Q: What does r²SCAN give for LaNi4Cu [No. 65]?
A: The electrons per atom (filled shells, La 5d) is 2.5, the band centre from the Fermi level (filled shells, La 5d) is -2.87 eV, the electrons per atom (filled shells, La 4f) is 0.3, the band centre from the Fermi level (filled shells, La 4f) is -1.81 eV, the electrons per atom (filled shells, Ni 3d) is 8.9 and the band centre from the Fermi level (filled shells, Ni 3d) is -1.67 eV.

Task: estimate the r²SCAN result for Li2Pd2Cd2InSn [P-4m2].
Answer: electrons per atom (filled shells, In 5p) 2.9, band centre from the Fermi level (filled shells, In 5p) -2.73 eV, electrons per atom (filled shells, Sn 5s) 1.5, band centre from the Fermi level (filled shells, Sn 5s) -7.80 eV, electrons per atom (filled shells, Sn 5p) 3.4 and band centre from the Fermi level (filled shells, Sn 5p) -3.04 eV

Q: What does r²SCAN give for Fe2Co4Ge2C [I4/mmm]?
A: The electrons per atom (filled shells, Fe 3d) is 6.6, the band centre from the Fermi level (filled shells, Fe 3d) is -3.49 eV, the electrons per atom (filled shells, Co 3d) is 7.8, the band centre from the Fermi level (filled shells, Co 3d) is -2.62 eV, the electrons per atom (filled shells, Ge 4s) is 1.5 and the band centre from the Fermi level (filled shells, Ge 4s) is -10.11 eV.

Q: What does r²SCAN give for La4Ru2Zn3 [C2/m]?
A: The electrons per atom (filled shells, La 5d) is 2.4, the band centre from the Fermi level (filled shells, La 5d) is -1.75 eV, the electrons per atom (filled shells, La 4f) is 0.2, the band centre from the Fermi level (filled shells, La 4f) is -1.45 eV, the electrons per atom (filled shells, Ru 4d) is 7.6 and the band centre from the Fermi level (filled shells, Ru 4d) is -2.00 eV.

Q: What does r²SCAN give for Mg2Rh5AuB2 [No. 127]?
A: The electrons per atom (filled shells, Rh 4d) is 8.4, the band centre from the Fermi level (filled shells, Rh 4d) is -2.64 eV, the electrons per atom (filled shells, Au 5d) is 9.6, the band centre from the Fermi level (filled shells, Au 5d) is -4.44 eV, the electrons per atom (filled shells, B 2p) is 2.4 and the band centre from the Fermi level (filled shells, B 2p) is -4.52 eV.

Task: estimate the r²SCAN result for Au4Zn3 [No. 148].
Answer: electrons per atom (filled shells, Au 5d) 9.8, band centre from the Fermi level (filled shells, Au 5d) -4.96 eV, electrons per atom (filled shells, Zn 3d) 10 and band centre from the Fermi level (filled shells, Zn 3d) -7.85 eV

Task: estimate the r²SCAN result for MnPd6Al5 [No. 65].
Answer: electrons per atom (filled shells, Mn 3d) 5.4, band centre from the Fermi level (filled shells, Mn 3d) -3.46 eV, electrons per atom (filled shells, Pd 4d) 9.4, band centre from the Fermi level (filled shells, Pd 4d) -4.00 eV, electrons per atom (filled shells, Al 3p) 2.2 and band centre from the Fermi level (filled shells, Al 3p) -4.15 eV

Q: What does r²SCAN give for Sr2Co2Ge2N [No. 12]?
A: The electrons per atom (filled shells, Co 3d) is 7.7, the band centre from the Fermi level (filled shells, Co 3d) is -2.58 eV, the electrons per atom (filled shells, Ge 4s) is 1.6, the band centre from the Fermi level (filled shells, Ge 4s) is -8.79 eV, the electrons per atom (filled shells, Ge 4p) is 3.4 and the band centre from the Fermi level (filled shells, Ge 4p) is -2.65 eV.

Q: What does r²SCAN give for ScAlTeO6 [P-31c]?
A: The electrons per atom (filled shells, Te 5p) is 1.2, the band centre from the valence band top (filled shells, Te 5p) is -5.22 eV, the electrons per atom (filled shells, O 2p) is 5.0 and the band centre from the valence band top (filled shells, O 2p) is -2.37 eV.

Q: What does r²SCAN+U give for TlScPuBr6 [No. 163]?
A: The electrons per atom (filled shells, Tl 6s) is 2.0, the band centre from the valence band top (filled shells, Tl 6s) is -6.45 eV, the electrons per atom (filled shells, Tl 6p) is 0.7, the electrons per atom (filled shells, Sc 3d) is 1.5, the electrons per atom (filled shells, Pu 6d) is 1.3 and the electrons per atom (filled shells, Pu 5f) is 5.8.

Task: estimate the r²SCAN result for Ag4SiS4 [No. 5].
Answer: electrons per atom (filled shells, Ag 4d) 9.8, band centre from the valence band top (filled shells, Ag 4d) -3.59 eV, electrons per atom (filled shells, Si 3p) 2.2, electrons per atom (filled shells, S 3p) 4.8 and band centre from the valence band top (filled shells, S 3p) -3.24 eV

Q: What does r²SCAN give for La4Ru2Pd [Fdd2]?
A: The electrons per atom (filled shells, La 5d) is 2.1, the band centre from the Fermi level (filled shells, La 5d) is -1.97 eV, the electrons per atom (filled shells, La 4f) is 0.2, the band centre from the Fermi level (filled shells, La 4f) is -1.67 eV, the electrons per atom (filled shells, Ru 4d) is 7.4 and the band centre from the Fermi level (filled shells, Ru 4d) is -1.85 eV.

Q: What does r²SCAN give for Tl2Sb2OF10 [No. 13]?
A: The electrons per atom (filled shells, Sb 5p) is 0.9, the band centre from the valence band top (filled shells, Sb 5p) is -4.69 eV, the electrons per atom (filled shells, O 2p) is 5.0, the band centre from the valence band top (filled shells, O 2p) is -1.68 eV, the electrons per atom (filled shells, F 2p) is 5.6 and the band centre from the valence band top (filled shells, F 2p) is -2.72 eV.

Task: estimate the r²SCAN+rVV10 result for TlHg3Sb2Br3 [No. 57].
Answer: electrons per atom (filled shells, Tl 6s) 2.0, band centre from the valence band top (filled shells, Tl 6s) -4.13 eV, electrons per atom (filled shells, Tl 6p) 0.9, electrons per atom (filled shells, Hg 5d) 9.9, band centre from the valence band top (filled shells, Hg 5d) -6.47 eV and electrons per atom (filled shells, Sb 5s) 1.7

Q: What does r²SCAN+rVV10 give for Li3PaSn2Te6 [C2/m]?
A: The electrons per atom (filled shells, Te 5s) is 1.7, the band centre from the valence band top (filled shells, Te 5s) is -10.95 eV, the electrons per atom (filled shells, Te 5p) is 4.5 and the band centre from the valence band top (filled shells, Te 5p) is -2.42 eV.

Q: What does r²SCAN give for SrCa2Cu6 [No. 191]?
A: The electrons per atom (filled shells, Cu 3d) is 9.9 and the band centre from the Fermi level (filled shells, Cu 3d) is -2.99 eV.